Compound, Theory, Remark, Zero-frequency dielectric constant
glassy 64Al₂O₃·36Y₂O₃, DFT-r2SCAN, a learned potential made the glass, 12.889
glassy Zr₀.₅₆Hf₀.₃₇La₀.₀₇O₁.₀₈₇N₀.₅₈₅, DFT-r2SCAN, a learned potential made the glass, 25.106
glassy 66SiO₂·21SrO·13GeO₂, DFT-r2SCAN, a learned potential made the glass, 6.463
glassy 29.4Al₂O₃·41.3SiO₂·17.5La₂O₃·11.9Y₂O₃, DFT-r2SCAN, a learned potential made the glass, 11.746
glassy Si₀.₆₅Sr₀.₃₅O₀.₅₂₂N₀.₇₅₂, DFT-r2SCAN, a learned potential made the glass, 10.499
glassy Si₀.₆₉Al₀.₃₁O₀.₇₃₈N₀.₇₃₈, DFT-r2SCAN, a learned potential made the glass, 7.71
glassy 71.8ZnO·28.2In₂O₃, DFT-r2SCAN, a learned potential made the glass, 15.113
glassy Si₀.₇₇Zr₀.₁₅B₀.₀₈O₀.₆₉₂N₀.₈₄₅, DFT-r2SCAN, a learned potential made the glass, 8.709
amorphous Al71Si29 oxynitride with 43% N, DFT-r2SCAN, a learned potential made the glass, 9.317
glassy Si₀.₇₅Al₀.₂₅O₀.₄₀₁N₀.₉₈₂, DFT-r2SCAN, a learned potential made the glass, 8.152
amorphous Ge22As11Sb5Te62, DFT-r2SCAN, a learned potential made the glass, 26.698
amorphous Pb50Ta50 oxide, DFT-r2SCAN, a learned potential made the glass, 22.4